## NaAgCeCl6 in P-31c
HSE results
calculated band gap: 2.1 eV

## Ca2Se3 in P-1
HSE results
volume: 27 Å³ per atom

## rhombohedral lanthanum aluminate in R-3c
HSEsol results
energy of formation: -3.6 eV per atom
measured: formation enthalpy = -1801.6 kJ/mol (perovskite, 298 K)

## TiRhIrGa in F-43m
r²SCAN results
plasma frequency: 3.06 eV
rms Fermi velocity: 3.46 ×10⁵ m/s
resistivity times mean free path: 18.8 ×10⁻¹⁶ Ω m²
spin polarisation of current: 61 %